First-principles data

Ba<sub>2</sub>O<sub>6</sub>RuTa (space group P4/mmm); DFT (PBEsol) (remark: another spin order may be lower); total spin moment per formula unit: 0.97 μB
Co<sub>5</sub>Pd (space group P-3m1); DFT-LDA; magnetic moment: 8.54 μB/formula unit